DFT results

PBE+U gives orthorhombic Cr2O3F in Amm2, #38 a volume of the unit cell (Z = 6) of 381.6 Å³. PBE predicts that rhombohedral B2NP in R3m, #160 has a unit cell volume (hexagonal axes) of 106.4 Å³, a number of formula units Z of 3 and a volume per atom of 8.868 Å³. PBE+D3(BJ) predicts that trigonal ZrAsBr in P3m1, #156 has a unit cell volume (3 atoms) of 76.20 Å³. PBEsol predicts that hexagonal VCuSe2 in P6_3mc, #186 has a cell volume V of 134.6 Å³, a number of atoms in the cell of 8 and a volume per atom of 16.83 Å³. PBEsol gives Ca3W2N6 in I4/mmm a volume of the unit cell (Z = 2) of 294.2 Å³. MACE-MPA-0 (machine-learned potential) predicts that Al4AsSb3 in R3m has a volume of the conventional unit cell (hexagonal axes) of 675.9 Å³, a number of atoms in the cell of 24 and a volume per atom of 28.16 Å³. HSE03 gives orthorhombic Mg2Cd2S3Se in Pmmm, #47 a unit cell volume of 158.8 Å³ and a number of formula units Z of 1. HSE06 predicts that Heusler MgNi2Sn has a conventional cell volume of 228.0 Å³ and a number of formula units Z of 4. PBEsol gives Cu4ZnHgGe2Se6Te2 in Amm2 a unit-cell volume of 751.2 Å³, a number of atoms in the cell of 32 and a volume per atom of 23.47 Å³. PET-OMat-S (machine-learned potential) predicts that In2NAs in I-42d has a volume of the conventional unit cell (Z = 4) of 348.4 Å³ and a volume per atom of 21.77 Å³. r²SCAN+rVV10 predicts that triclinic Al2Ge2O5(OH)4 in P1, #1 has a unit cell volume of 171.4 Å³, a number of atoms in the cell of 17 and a volume per atom of 10.08 Å³. r²SCAN+rVV10 predicts that Ni2TeO6 in P-31m has a cell volume (9 atoms) of 86.31 Å³ and a volume per atom of 9.590 Å³.